{"formula": "AlZr4N2S", "sg": "P-6m2", "xc": "DFT-r2SCAN", "lightness (L*)": 78, "CIE a*": -2, "CIELAB yellow-blue coordinate b*": 1, "chroma C*": 2}
{"formula": "Y₅La₃S₈", "sg": "R3̄m, rhombohedral", "xc": "DFT-r2SCAN", "lightness (L*)": 79, "CIE a*": 6, "CIELAB yellow-blue coordinate b*": 26, "chroma C*": 27}